Calculated properties

Crystal & Space group & System & Functional & Remark & Result \\
\hline
Sr$_{2}$CuO$_{2}$Br & R-3m & Sr$_{Cu}$ & r²SCAN with HSE06 band edges & - & E$_{ZPL}$ (hole capture, initial charge 0) 3.41 eV; Franck-Condon shift d$_{FC}$ for capture of a hole by a center of charge 0 0.54 eV; mean phonon energy E$_{ph}$ for capture of a hole by the 0 charge state 39 meV; lower limit on the Huang–Rhys factor for hole capture by a center of charge 0 14.1; crossing-point barrier for nonradiative multiphonon hole capture by the center in charge state 0 3.76 eV; emission maximum assuming radiative hole capture by a center of charge 0 2.86 eV \\
Sm$_{3}$Au$_{3}$Bi$_{4}$ & I-43d & Bi$_{i}$ & r²SCAN+rVV10 with HSE06 band edges & - & E$_{ZPL}$ (hole capture, initial charge +1) 0.40 eV; Franck-Condon shift d$_{FC}$ for capture of a hole by a center of charge +1 0.07 eV; emission maximum assuming radiative hole capture by a center of charge +1 0.33 eV; full width at half maximum of the emission band at 300 K for hole capture at charge +1 0.14 eV \\
rhombohedral bismuth selenide & R-3m & Sn$_{Bi}$ & r²SCAN+rVV10 with HSE06 band edges & further charges may be stable & E$_{ZPL}$ (hole capture, initial charge -1) 0.50 eV; Franck-Condon shift d$_{FC}$ for capture of a hole by a center of charge -1 0.22 eV; mean phonon energy E$_{ph}$ for capture of a hole by the -1 charge state 15 meV; lower limit on the Huang–Rhys factor for hole capture by a center of charge -1 15.1; crossing-point barrier for nonradiative multiphonon hole capture by the center in charge state -1 0.09 eV; emission maximum assuming radiative hole capture by a center of charge -1 0.28 eV \\
As$_{2}$SeS$_{2}$ & P2$_{1}$/c & F$_{Se}$ & r²SCAN+rVV10 with HSE06 band edges & - & E$_{ZPL}$ (hole capture, initial charge 0) 1.02 eV; Franck-Condon shift d$_{FC}$ for capture of a hole by a center of charge 0 0.70 eV; mean phonon energy E$_{ph}$ for capture of a hole by the 0 charge state 14 meV; lower limit on the Huang–Rhys factor for hole capture by a center of charge 0 49.6; crossing-point barrier for nonradiative multiphonon hole capture by the center in charge state 0 0.04 eV \\